Calculated properties

## CsFeCr2O8 (C2/m, no. 12)
r2SCAN+U results
electron effective mass m_n* (density of states): 5.1 m₀
N_c at 300 K: 2.9e+20 cm⁻³
energy separation to the next conduction band of the same spin: 0.12 eV
hole effective mass: 3.8 m₀
m_dh*: 4.6 m₀
VB effective density of states at 300 K: 2.5e+20 cm⁻³

## LaMg3Sb3 (R-3, no. 148)
r2SCAN+rVV10 results
electron effective mass m_n* (density of states): 3.0 m₀
N_c at 300 K: 1.3e+20 cm⁻³
energy separation to the next conduction band: 0.17 eV
hole effective mass: 0.37 m₀
m_dh*: 0.48 m₀
VB effective density of states at 300 K: 8.3e+18 cm⁻³

## TlFe2Cl6 (C2, no. 5)
r2SCAN+U+rVV10 results
electron effective mass m_n* (density of states): 11 m₀
N_c at 300 K: 8.8e+20 cm⁻³
energy separation to the next conduction band of the same spin: 0.00 eV
hole effective mass: 19 m₀
m_dh*: 13 m₀
VB effective density of states at 300 K: 1.2e+21 cm⁻³

## Na2Ca2WO6 (C2/m, no. 12)
DFT-r2SCAN results
electron effective mass m_n* (density of states): 2.9 m₀
N_c at 300 K: 1.3e+20 cm⁻³
energy separation to the next conduction band: 0.13 eV
hole effective mass: 5.6 m₀
m_dh*: 12 m₀
VB effective density of states at 300 K: 1e+21 cm⁻³

## PbY6O12 (P-1)
DFT-r2SCAN results
electron effective mass m_n* (density of states): 2.4 m₀
N_c at 300 K: 9.6e+19 cm⁻³
energy separation to the next conduction band of the same spin: 0.17 eV
energy offset to the CBM of the other spin channel: 0.31 eV
hole effective mass: 3.4 m₀
m_dh*: 3.9 m₀

## LiTlCe2Br8 (P2/m, no. 10)
r2SCAN+U results
electron effective mass m_n* (density of states): 22 m₀
N_c at 300 K: 2.6e+21 cm⁻³
energy separation to the next conduction band of the same spin: 0.02 eV
m_dh*: 30 m₀
VB effective density of states at 300 K: 4.1e+21 cm⁻³
splitting between the top valence band and the next same-spin band: 0.27 eV

## C20H16MnN6O10 (P-1, no. 2)
r2SCAN+rVV10 results
electron effective mass m_n* (density of states): 6.5 m₀
N_c at 300 K: 4.2e+20 cm⁻³
energy separation to the next conduction band of the same spin: 0.01 eV
energy offset to the CBM of the other spin channel: 0.01 eV
hole effective mass: 36 m₀
m_dh*: 11 m₀

## Al2RhBr8 (C2/m, no. 12)
r2SCAN+rVV10 results
electron effective mass m_n* (density of states): 8.2 m₀
N_c at 300 K: 5.9e+20 cm⁻³
energy separation to the next conduction band of the same spin: 0.35 eV
m_dh*: 17 m₀
VB effective density of states at 300 K: 1.7e+21 cm⁻³
splitting between the top valence band and the next same-spin band: 0.33 eV

## C7H7N3 (Pca21, no. 29)
r2SCAN+rVV10 results
electron effective mass m_n* (density of states): 2.0 m₀
N_c at 300 K: 7.4e+19 cm⁻³
energy separation to the next conduction band: 0.06 eV
hole effective mass: 3.8 m₀
m_dh*: 3.8 m₀
VB effective density of states at 300 K: 1.9e+20 cm⁻³

## Li3Sc3RhO8 (R-3m, no. 166)
DFT-r2SCAN results
electron effective mass m_n* (density of states): 7.8 m₀
N_c at 300 K: 5.5e+20 cm⁻³
energy separation to the next conduction band of the same spin: 2.02 eV
hole effective mass: 4.1 m₀
m_dh*: 8.2 m₀
VB effective density of states at 300 K: 5.9e+20 cm⁻³

## KNbI3Cl3 (R3m, no. 160)
r2SCAN+rVV10 results
electron effective mass m_n* (density of states): 6.0 m₀
N_c at 300 K: 3.7e+20 cm⁻³
energy separation to the next conduction band: 0.00 eV
hole effective mass: 1.1 m₀
m_dh*: 2.9 m₀
VB effective density of states at 300 K: 1.3e+20 cm⁻³

## Ac3MoN5 (I4/mcm)
DFT-r2SCAN results
electron effective mass m_n* (density of states): 1.6 m₀
N_c at 300 K: 5.3e+19 cm⁻³
energy separation to the next conduction band: 0.46 eV
hole effective mass: 0.82 m₀
m_dh*: 4.7 m₀
VB effective density of states at 300 K: 2.6e+20 cm⁻³

## Na3LaSc2Se6 (C2/m, no. 12)
r2SCAN+rVV10 results
electron effective mass m_n* (density of states): 1.3 m₀
N_c at 300 K: 3.9e+19 cm⁻³
energy separation to the next conduction band: 0.22 eV
hole effective mass: 0.81 m₀
m_dh*: 1.4 m₀
VB effective density of states at 300 K: 4e+19 cm⁻³

## BaCuO2 (Cmcm)
DFT-r2SCAN results
electron effective mass m_n* (density of states): 12 m₀
N_c at 300 K: 1e+21 cm⁻³
energy separation to the next conduction band of the same spin: 0.13 eV
hole effective mass: 1.1 m₀
m_dh*: 4.8 m₀
VB effective density of states at 300 K: 2.6e+20 cm⁻³

## BNH2Br2 (Cmc21, no. 36)
r2SCAN+rVV10 results
electron effective mass m_n* (density of states): 0.89 m₀
N_c at 300 K: 2.1e+19 cm⁻³
energy separation to the next conduction band: 0.70 eV
hole effective mass: 1.5 m₀
m_dh*: 1.5 m₀
VB effective density of states at 300 K: 4.8e+19 cm⁻³

## RaTiTeO6 (P-31c)
DFT-r2SCAN results
electron effective mass m_n* (density of states): 2.1 m₀
N_c at 300 K: 7.9e+19 cm⁻³
energy separation to the next conduction band: 0.00 eV
hole effective mass: 1.8 m₀
m_dh*: 1.7 m₀
VB effective density of states at 300 K: 5.8e+19 cm⁻³

## Cu3Mo2O9 (Pnma, no. 62)
DFT-r2SCAN results
electron effective mass m_n* (density of states): 12 m₀
N_c at 300 K: 9.9e+20 cm⁻³
energy separation to the next conduction band of the same spin: 0.00 eV
hole effective mass: 16 m₀
m_dh*: 12 m₀
VB effective density of states at 300 K: 1.1e+21 cm⁻³

## Gd3VO7 (C2221, no. 20)
DFT-r2SCAN results
electron effective mass m_n* (density of states): 2.2 m₀
N_c at 300 K: 8.4e+19 cm⁻³
energy separation to the next conduction band of the same spin: 0.10 eV
hole effective mass: 2.2 m₀
m_dh*: 2.3 m₀
VB effective density of states at 300 K: 8.8e+19 cm⁻³

## C13H12Cl2FeN3O3 (P-1, no. 2)
r2SCAN+rVV10 results
electron effective mass m_n* (density of states): 14 m₀
N_c at 300 K: 1.3e+21 cm⁻³
energy separation to the next conduction band of the same spin: 0.16 eV
m_dh*: 21 m₀
VB effective density of states at 300 K: 2.4e+21 cm⁻³
splitting between the top valence band and the next same-spin band: 0.33 eV

## Rb2NaNp3O12 (R-3m, no. 166)
DFT-r2SCAN results
electron effective mass m_n* (density of states): 23 m₀
N_c at 300 K: 2.8e+21 cm⁻³
energy separation to the next conduction band: 0.01 eV
hole effective mass: 7.5 m₀
m_dh*: 8.6 m₀
VB effective density of states at 300 K: 6.3e+20 cm⁻³

## CaCrF6 (R-3, no. 148)
r2SCAN+U results
electron effective mass m_n* (density of states): 4.6 m₀
N_c at 300 K: 2.4e+20 cm⁻³
energy separation to the next conduction band of the same spin: 2.86 eV
energy offset to the CBM of the other spin channel: 1.54 eV
hole effective mass: 15 m₀
m_dh*: 18 m₀

## C16H12CdN6O4 (C2/c, no. 15)
r2SCAN+rVV10 results
electron effective mass m_n* (density of states): 10 m₀
N_c at 300 K: 8.3e+20 cm⁻³
energy separation to the next conduction band: 0.00 eV
hole effective mass: 13 m₀
m_dh*: 17 m₀
VB effective density of states at 300 K: 1.8e+21 cm⁻³

## SrEu(OH)2Br2 (Cm, no. 8)
DFT-r2SCAN results
electron effective mass m_n* (density of states): 0.23 m₀
N_c at 300 K: 2.8e+18 cm⁻³
energy separation to the next conduction band of the same spin: 1.22 eV
energy offset to the CBM of the other spin channel: 0.23 eV
m_dh*: 32 m₀
VB effective density of states at 300 K: 4.6e+21 cm⁻³

## Sr2Sb2O5 (Pnma)
DFT-r2SCAN results
electron effective mass m_n* (density of states): 1.7 m₀
N_c at 300 K: 5.8e+19 cm⁻³
energy separation to the next conduction band: 0.00 eV
hole effective mass: 0.93 m₀
m_dh*: 2.1 m₀
VB effective density of states at 300 K: 7.6e+19 cm⁻³

## Cs2TeO2F4 (C2/m, no. 12)
DFT-r2SCAN results
electron effective mass m_n* (density of states): 0.89 m₀
N_c at 300 K: 2.1e+19 cm⁻³
energy separation to the next conduction band: 2.90 eV
hole effective mass: 6.6 m₀
m_dh*: 9.6 m₀
VB effective density of states at 300 K: 7.5e+20 cm⁻³

## NaCu2(SO4)2(OH)·H2O (Cm)
DFT-r2SCAN results
electron effective mass m_n* (density of states): 19 m₀
N_c at 300 K: 2e+21 cm⁻³
energy separation to the next conduction band of the same spin: 3.47 eV
hole effective mass: 9.6 m₀
m_dh*: 9.1 m₀
VB effective density of states at 300 K: 6.9e+20 cm⁻³

## Mg2Al2Se4S (P-3m1)
r2SCAN+rVV10 results
electron effective mass m_n* (density of states): 0.49 m₀
N_c at 300 K: 8.6e+18 cm⁻³
energy separation to the next conduction band: 0.08 eV
hole effective mass: 1.6 m₀
m_dh*: 3.4 m₀
VB effective density of states at 300 K: 1.5e+20 cm⁻³

## Rb7K5O6 (Amm2, no. 38)
r2SCAN+rVV10 results
electron effective mass m_n* (density of states): 0.40 m₀
N_c at 300 K: 6.4e+18 cm⁻³
energy separation to the next conduction band: 0.83 eV
hole effective mass: 6.9 m₀
m_dh*: 15 m₀
VB effective density of states at 300 K: 1.4e+21 cm⁻³

## CaYAsSe (R3m, no. 160)
r2SCAN+rVV10 results
electron effective mass m_n* (density of states): 0.88 m₀
N_c at 300 K: 2.1e+19 cm⁻³
energy separation to the next conduction band: 2.76 eV
hole effective mass: 0.50 m₀
m_dh*: 0.78 m₀
VB effective density of states at 300 K: 1.7e+19 cm⁻³

## KBrCl3 (P1, no. 1)
r2SCAN+rVV10 results
electron effective mass m_n* (density of states): 7.2 m₀
N_c at 300 K: 4.9e+20 cm⁻³
energy separation to the next conduction band: 0.09 eV
hole effective mass: 4.2 m₀
m_dh*: 9.3 m₀
VB effective density of states at 300 K: 7.1e+20 cm⁻³

## BaDy2CoO5 (Pnma)
r2SCAN+U results
electron effective mass m_n* (density of states): 4.7 m₀
N_c at 300 K: 2.5e+20 cm⁻³
energy separation to the next conduction band of the same spin: 0.00 eV
hole effective mass: 38 m₀
m_dh*: 20 m₀
VB effective density of states at 300 K: 2.3e+21 cm⁻³

## C8H12Cl4FeN6 (P-1, no. 2)
r2SCAN+rVV10 results
electron effective mass m_n* (density of states): 9.8 m₀
N_c at 300 K: 7.8e+20 cm⁻³
energy separation to the next conduction band of the same spin: 0.15 eV
hole effective mass: 14 m₀
m_dh*: 9.9 m₀
VB effective density of states at 300 K: 7.8e+20 cm⁻³